Simulation summary

1. Ta4Ru5Zn (P4/mmm): DFT (r2SCAN) states at the Fermi level 0.62 per eV per atom
2. AgZn3 (P63/mmc), (11-20) surface: DFT (r2SCAN) work function 4.33 eV
3. Ga2SeS (R3m), free-standing 2D crystal, 1 layer: PBE0@PBE computed band gap 3.81 eV
4. brownmillerite-type Sr2In2O5, antisite In on the Sr sublattice: hybrid DFT (HSE06) transition level above valence band (+1/0) 2.28 eV, transition level below conduction band (+1/0) 0.03 eV